AmRb4O4 (No. 12) was studied in HSE, where its calculated bandgap energy equals 1.26 eV.
Within r2SCAN+SOC, RhV2 (No. 227) is found to have a density of states N(E) averaged over approximately E_F ± 0.2 eV of 0.523 states/eV per atom.
Th5Ge3 (No. 193) was studied in r²SCAN, where its formation energy per atom equals -0.65 eV per atom.
Within PET-OMat-S (machine-learned potential), TaNbSi (No. 139) is found to have a highest zone-center phonon frequency of the computed cell of 376.2 cm-1.